Calculated properties

crystal & symmetry & case & functional & remark & result \\
\hline
rhombohedral InAlS3 & R3c & biaxially strained by +1% in the (0001) plane & MACE-MPA-0 (machine-learned potential) & - & V/N 20.1 Å^3/atom \\
Cu2Cd0.75Mn0.25SnS4 & I-42m & random alloy & r2SCAN & - & heat of formation -0.55 eV per atom \\
orthorhombic AgAl & Pmmn & - & r2SCAN & - & density of states at the Fermi level 0.21 per eV per atom \\
YTiO3 & Cc & - & r²SCAN+U shifted to the HSE06 gap & - & computed optical absorption onset relative to Eg 0.22 eV; α_direct at λ = 589 nm 5.9 per μm; limiting efficiency of a 0.5-micrometre-thick solar cell based on the direct absorption spectrum 23.1 % \\
cubic TiCoPdGa & F-43m & - & r2SCAN & - & largest spin magnetic moment in an atom-centered sphere 1.67 Bohr magnetons \\
trigonal Ba5Pt2O9 & P321 & - & r2SCAN & - & elastic modulus c11 131 GPa; elastic modulus c12 58.6 GPa; elastic modulus c13 53.9 GPa; elastic modulus c33 180 GPa; elastic modulus c44 27.2 GPa; elastic modulus c14 1.5 GPa \\
Gd3Y5O12 & P1 & - & r2SCAN & - & electron effective mass mn* (density of states) 0.47 m_0; effective density of states in the conduction band at 300 K 8e+18 cm⁻³; CB1–CB2 separation within the CBM spin channel 0.40 eV; energy distance to the bottom of the conduction band of opposite spin 0.03 eV; hole effective mass 6.6 m_0; valence band DOS mass 4.9 m_0 \\
hexagonal PaPt3 & P63/mmc & - & r2SCAN & - & shortest Pt–Pt bond length 2.83 Å; closest Pa–Pt contact distance 2.86 Å \\
rhombohedral TiVO3 & R-3 & - & r2SCAN & - & maximum magnetic moment on an individual atom 1.86 Bohr magnetons; magnetic polarization J 0.00 T; energy gain of the FM state over the most stable alternative spin configuration -286 meV per magnetic atom \\
orthorhombic SrPt2Au10 & Fmmm & - & r2SCAN & - & 5d orbital population per Pt atom (occupied states) 9.2; DOS-weighted average of E − EF over occupied Pt 5d states -2.74 eV; 5d orbital population per Au atom (occupied states) 9.8; DOS-weighted average of E − EF over occupied Au 5d states -4.16 eV \\
cubic CaMg & Pm-3m & - & r2SCAN & metallic, and in good metals electrons carry most of the heat & electronic thermal conductivity from the Wiedemann–Franz law at 300 K 92 W/mK; ratio of bulk to shear moduli (K/G) 1.70; longitudinal acoustic velocity 5.28 km s⁻¹; transverse elastic wave velocity vt 3.03 km s⁻¹; average sound velocity 3.37 km s⁻¹; Debye characteristic temperature 318 K; lower limit of lattice thermal conductivity 0.64 W/mK \\
triclinic Mn3Fe4V6O24 & P-1 & - & r²SCAN+U & - & energy above the convex hull 0.0 meV per atom; ρ 3.80 g cm⁻³ \\